Simulation summary

formula, space group, system, method, result
(10-11)-oriented epsilon-NiIn surface, -, terminated by a half layer of Ni over In, r2SCAN, work function φ 4.3 eV
Fe3Si(111)/NiSi(001) stack, -, -, r²SCAN+rVV10, work of separation 4.46 J m⁻²; shortest interfacial contact distance 2.28 Å; ΔΦ (Fe3Si relative to NiSi) -0.762 eV
ordered Mg0.5Hg0.5Se, I-42d, -, r²SCAN+rVV10, bulk modulus 52 GPa
CuCd2AlTe4, I-42m, -, HSE06+D3, heat of formation -0.4 eV atom⁻¹